Computed values

| Crystal | Space group | Theory | Result |
|---|---|---|---|
| Cs3RbMo2O8 | P-3m1 | r2SCAN meta-GGA | unit cell volume (14 atoms) 316.5 Å³ |
| In2GaP2Bi | No. 156 | DFT (PBEsol) | unit cell volume (Z = 1) 163.7 Å³ |
| CsKMg2Sb2 (cesium potassium magnesium antimonide) | No. 99 | DFT (PBEsol) | unit cell volume 203.0 Å³; number of formula units Z 1 |
| Rb2LiRhBr6 (rubidium lithium rhodium bromide) | No. 164 | DFT (PBEsol) | unit cell volume 292.9 Å³; number of formula units Z 1 |
| Mg2CdHg2Te5 (magnesium cadmium mercury telluride) | No. 5 | PET-OMAD-S (machine-learned potential) | unit cell volume 680.3 Å³; number of formula units Z 2; volume per atom 34.01 Å³ |
| Al3InN4 | Pmmm | PET-OMAD-S (machine-learned potential) | unit cell volume 75.85 Å³; number of atoms in the cell 8 |
| Si5C3Ge2 | No. 160 | PET-OMAD-S (machine-learned potential) | unit cell volume (hexagonal axes, 30 atoms) 414.3 Å³ |
| Au2SnSb (gold tin antimonide) | No. 166 | rMS-RPBEl | unit cell volume (hexagonal axes, 12 atoms) 273.6 Å³ |
| RbCs4AuP2 (rubidium cesium gold phosphide) | No. 166 | HSE06 hybrid DFT | unit cell volume (hexagonal axes, Z = 3) 911.5 Å³ |
| Sc2In2GaN5 (scandium indium gallium nitride) | No. 71 | SevenNet-l3i5 (machine-learned potential) | unit cell volume (20 atoms) 237.6 Å³ |
| Si5C4Ge | I-4 | DFT (PBE) | unit cell volume 244.6 Å³; number of formula units Z 2; volume per atom 12.23 Å³ |
| CaLa2Ga3 | P4/mmm | HISS | unit cell volume (6 atoms) 156.6 Å³ |
| Y-Hf-Pt compound Y4HfPt5 | No. 123 | MACE-MPA-0 (machine-learned potential) | unit cell volume (10 atoms) 208.2 Å³ |
| Zr-Rh-Au-Zn compound Zr3Rh2AuZn3 | No. 189 | r2SCAN meta-GGA | unit cell volume 154.6 Å³; number of atoms in the cell 9 |
| Cs3ReO4 (cesium rhenium oxide) | No. 121 | r2SCAN meta-GGA | unit cell volume (Z = 2) 384.5 Å³ |
| rock-salt GeS | Fm-3m | revPBE | unit cell volume 163.2 Å³; number of atoms in the cell 8 |
| rock-salt LaSe | No. 225 | vdW-DF-cx | unit cell volume (Z = 4) 219.9 Å³ |
| Cd2Zn4S3Se3 | P3m1 | PET-MAD-S 1.6 (machine-learned potential) | unit cell volume 275.8 Å³; number of atoms in the cell 12 |
| Hf2Ga2N (hafnium gallium nitride) | No. 164 | r2SCAN meta-GGA | unit cell volume 77.85 Å³; number of atoms in the cell 5 |
| BaGa2SnSe6 (barium gallium tin selenide) | No. 1 | r2SCAN+rVV10 | unit cell volume 276.8 Å³; number of formula units Z 1 |
| ZrTiO4 | P21/m | DFT (PBE) | unit cell volume 133.9 Å³; number of atoms in the cell 12 |
| WC (tungsten carbide) | No. 216 | DFT-LDA | unit cell volume (8 atoms) 99.41 Å³ |
| Be2AlGaSi2N6 | No. 1 | r2SCAN meta-GGA | unit cell volume 110.0 Å³; number of formula units Z 1; volume per atom 9.167 Å³ |
| arsenopyrite-type RuSbTe | No. 14 | r2SCAN meta-GGA | unit cell volume 267.6 Å³; number of atoms in the cell 12 |
| La-Cd-Ga-Al compound LaCdGa2Al | No. 119 | DFT (PBEsol) | unit cell volume (Z = 2) 207.6 Å³ |
| Ba2TiMoO6 (barium titanium molybdenum oxide) | No. 123 | SevenNet-l3i5 (machine-learned potential) | unit cell volume (10 atoms) 137.7 Å³; volume per atom 13.77 Å³ |
| Mn-Ir-Sn compound MnIr2Sn | No. 225 | DFT (PBEsol) | unit cell volume (Z = 4) 244.4 Å³; volume per atom 15.27 Å³ |
| Ti6Ga2C | P-3m1 | DFT (PBEsol) | unit cell volume (9 atoms) 132.1 Å³ |
| Cs5Cd2Tl10 | C2/m | r2SCAN meta-GGA | unit cell volume (34 atoms) 1355 Å³ |
| Ag-Pb compound Ag8Pb | No. 139 | MACE-MPA-0 (machine-learned potential) | unit cell volume 345.1 Å³; number of atoms in the cell 18; volume per atom 19.17 Å³ |
| Ca-Y-Au compound Ca2Y3Au4 | No. 139 | r2SCAN+rVV10 | unit cell volume 446.9 Å³; number of atoms in the cell 18 |
| ZrB12 (zirconium boride) | No. 225 | DFT (PBEsol) | unit cell volume (Z = 4) 399.4 Å³; volume per atom 7.680 Å³ |